First-principles data

With DFT (r2SCAN), we obtain for La2Lu2IrAu3 (Pm) a density of 12.12 g/cm³, a cohesive energy of 5.14 eV/atom and a states at Fermi level of 0.75 per eV per atom. Calculations on K8I7 (Fm-3m) with r2SCAN+rVV10 yield a density of 2.91 g/cm³, an energy above competing phases of 29 meV/atom and a cohesive energy of 2.72 eV/atom. Calculations on Sr2ZnN2 (I4/mmm) with DFT (r2SCAN) yield a density of 4.70 g/cm³, an energy above competing phases of -146 meV/atom and a cohesive energy of 3.65 eV/atom. Calculations on SrCo3O5 (Cmcm) with DFT (r2SCAN) yield a density of 6.25 g/cm³, an energy above competing phases of 148 meV/atom and a cohesive energy of 4.94 eV/atom. With DFT (r2SCAN), we obtain for kesterite-type Cu2ZnGeSe4 a density of 5.54 g/cm³, an energy above competing phases of 3 meV/atom and a cohesive energy of 3.35 eV/atom. Experiment gives Cu2ZnGeSe4 (stannite, I-42m) a density of 5.48 g/cm³ (pycnometry). With DFT (r2SCAN), we obtain for YAsS (P4/nmm) a density of 5.25 g/cm³, an energy above competing phases of 18 meV/atom, a cohesive energy of 5.10 eV/atom and a states at Fermi level of 0.066 per eV per atom. With DFT (PBE), we obtain for Sc3TlN (Pm-3m) a density of 6.56 g/cm³, a cohesive energy of 4.99 eV/atom and a states at Fermi level of 0.48 per eV per atom. Calculations on Li2EuAs2 (I4/mmm) with DFT (r2SCAN) yield a density of 5.34 g/cm³, an energy above competing phases of 18 meV/atom, a cohesive energy of 3.22 eV/atom and a states at Fermi level of 0.22 per eV per atom.